Simulation summary

PBEsol+SOC gives orthorhombic Ni₂Co₂PdPt (Imm2, No. 44) (remark: another spin order may be lower) a magnetic moment of 5.45 μB per formula unit.